| Formula | Space group | Functional | Lowest optical phonon at the zone centre (negative if imaginary) [cm⁻¹] |
|---|---|---|---|
| Ti$_{3}$N | R$\bar{3}$c | PBEsol | 154.7 |
| In2Fe2SbTe3 | Imm2 | PET-OMat-S (machine-learned potential) | -47.41 |